## SrPd2SiP (I4mm)
PBEsol+DMFT results
computed band-gap energy: 0.00 eV